Crystal & Symmetry & Theory & Result \\
\hline
BiK4O5Sb & No. 38 & MACE-MPA-0 (machine-learned potential) & unit cell volume (Z = 2) 509.4 Å³ \\
CrCuV2 & No. 123 & LDA & unit-cell volume (4 atoms) 47.18 Å³ \\
Al2GaP3 & No. 36 & PBEsol & volume of the conventional unit cell (24 atoms) 488.4 Å³ \\
MoNb & No. 65 & PET-OMAD-S (machine-learned potential) & unit cell volume 65.24 Å³; number of formula units Z 2 \\